{"compound": "CuPrO3", "space_group": "R-3c", "method": "r2SCAN+U", "remark": "4f moments left out", "total magnetic moment [μB per formula unit]": 0.00}
{"compound": "Mn2YB2", "space_group": "I4/mmm", "method": "DFT-r2SCAN", "total magnetic moment [μB per formula unit]": 0.00}
{"compound": "OsTcHf2", "space_group": "Fm-3m", "method": "DFT-r2SCAN", "total magnetic moment [μB per formula unit]": 0.00}
{"compound": "Cu3Zr6P8", "space_group": "Pm", "method": "DFT-r2SCAN", "total magnetic moment [μB per formula unit]": 0.00}
{"compound": "LiSrCuClF5", "space_group": "P1", "method": "DFT-PBEsol", "remark": "another spin order may be lower", "total magnetic moment [μB per formula unit]": 2.00}
{"compound": "Ti2Ca2BaH14", "space_group": "I4/mmm", "method": "DFT-r2SCAN", "total magnetic moment [μB per formula unit]": 0.00}
{"compound": "RuSrTeO6", "space_group": "P312", "method": "vdW-DF2", "remark": "other calculations of this phase find no net moment", "total magnetic moment [μB per formula unit]": 2.00}
{"compound": "GaFeMn2", "space_group": "I4/mmm", "method": "DFT-r2SCAN", "total magnetic moment [μB per formula unit]": 0.00}
{"compound": "YGe", "space_group": "Cmcm", "method": "DFT-r2SCAN", "total magnetic moment [μB per formula unit]": 0.09}
{"compound": "VTiSr2O6", "space_group": "P4/mmm", "method": "DFT-PBE", "remark": "other calculations of this phase find no net moment", "total magnetic moment [μB per formula unit]": 0.83}
{"compound": "Fe5TaTi4", "space_group": "P4/mmm", "method": "DFT-PBEsol", "remark": "other calculations of this phase find no net moment", "total magnetic moment [μB per formula unit]": 0.76}
{"compound": "In5Si2", "space_group": "P-3m1", "method": "DFT-r2SCAN", "total magnetic moment [μB per formula unit]": 0.00}
{"compound": "VHf2N3", "space_group": "I4/mmm", "method": "DFT-PBE", "remark": "another spin order may be lower", "total magnetic moment [μB per formula unit]": 1.53}
{"compound": "CuF2", "space_group": "Pbca", "method": "DFT-r2SCAN", "total magnetic moment [μB per formula unit]": 0.00}
{"compound": "Pd17Se15", "space_group": "Pm-3m", "method": "DFT (LDA)", "total magnetic moment [μB per formula unit]": 0.00}
{"compound": "Fe6Ga5", "space_group": "C2/m", "method": "DFT-r2SCAN", "total magnetic moment [μB per formula unit]": 14.85}
{"compound": "AcTlO3", "space_group": "P21/m", "method": "DFT-HSE06", "total magnetic moment [μB per formula unit]": 0.00}
{"compound": "VMnCuO4", "space_group": "Cmcm", "method": "r2SCAN+U+rVV10", "total magnetic moment [μB per formula unit]": 0.00}
{"compound": "TlAuS2", "space_group": "Pmmm", "method": "DFT-HSE06", "total magnetic moment [μB per formula unit]": 0.00}
{"compound": "MnInTiS3", "space_group": "Cmcm", "method": "DFT-r2SCAN", "total magnetic moment [μB per formula unit]": 0.00}
{"compound": "YbBaAsCl", "space_group": "R3m", "method": "r2SCAN+rVV10", "total magnetic moment [μB per formula unit]": 0.06}
{"compound": "TiMn2", "space_group": "P63/mmc", "method": "MS2", "total magnetic moment [μB per formula unit]": 0.35}
{"compound": "Al8Ni4Sc", "space_group": "I4/mmm", "method": "DFT-r2SCAN", "total magnetic moment [μB per formula unit]": 0.00}
{"compound": "ZrV2Ga4", "space_group": "I4/mmm", "method": "DFT-r2SCAN", "total magnetic moment [μB per formula unit]": 0.00}